DFT results

TM gives ZrAgCd2 (#123) a unit cell volume of 79.85 Å³, a number of atoms in the cell of 4 and a volume per atom of 19.96 Å³.

MS1 predicts that Sc2HfSe4 (#65) has a cell volume V of 318.1 Å³, a number of formula units Z of 2 and a volume per atom of 22.72 Å³.

r2SCAN+U predicts that LiGe2VO6 (#15) has a unit-cell volume of 454.4 Å³ and a number of formula units Z of 4.

r2SCAN predicts that Ag3AsSe4 (#215) has a volume of the unit cell of 209.4 Å³ and a number of formula units Z of 1.

PBEsol predicts that Ta2AlC MAX phase (P63/mmc) has a cell volume V of 112.9 Å³ and a number of formula units Z of 2.

PBEsol gives Co5Te8 (#12) a cell volume V of 527.2 Å³ and a number of formula units Z of 2.

r2SCAN predicts that LiAlGeO4 (#74) has a conventional cell volume (Z = 4) of 260.7 Å³.

r2SCAN predicts that NdNi2Bi2 (#129) has a cell volume V of 215.9 Å³ and a number of formula units Z of 2.

r2SCAN gives TiTaMo (#12) a volume of the conventional unit cell (Z = 4) of 200.4 Å³.

r2SCAN predicts that Sn7C3 (#8) has a cell volume of 485.1 Å³ and a number of formula units Z of 2.

PET-OMat-S (machine-learned potential) gives H4MnSb3NS6 (#146) a unit cell volume (hexagonal axes) of 887.7 Å³ and a number of atoms in the cell of 45.

r2SCAN+rVV10 gives CuHgSbSe3 (#198) a cell volume of 669.1 Å³ and a number of formula units Z of 4.

r2SCAN gives Gd2Nb2O7 (#227) a unit cell volume of 1126 Å³ and a number of formula units Z of 8.

r2SCAN+rVV10 gives MgZnSbN3 (#36) a volume of the conventional unit cell of 313.7 Å³ and a number of atoms in the cell of 24.

rVV10 predicts that C6N4 (P21/c) has a conventional cell volume (20 atoms) of 298.8 Å³ and a volume per atom of 14.94 Å³.

PBE predicts that IrNi2Au (#47) has a volume of the conventional unit cell of 54.46 Å³ and a number of formula units Z of 1.